Simulation summary

HSE06 + SOC gives electrons in CuSi2P3 (Cc) a Seebeck coefficient S at T = 900 K and doping concentration 1e+18 cm⁻³ of -567 uV/K, a Seebeck coefficient S at T = 900 K and doping concentration 1e+19 cm⁻³ of -445 uV/K, a Seebeck coefficient S at T = 900 K and doping concentration 1e+20 cm⁻³ of -257 uV/K and a Seebeck coefficient S at T = 900 K and doping concentration 1e+21 cm⁻³ of -103 uV/K. r²SCAN with HSE06 band edges gives Li on Cd's site in CdSiAsP (I212121) (in the growth that favours it most) a midgap formation energy of 0.13 eV. r²SCAN+U predicts that K2NpSnO6 (Fm-3m) has a size of the spin moment per neptunium atom with spin-orbit interaction included of 0.96 Bohr magnetons. r²SCAN+U predicts that NaLiCrCl6 (P312) has a net magnetization of 0.22 μ_B/atom.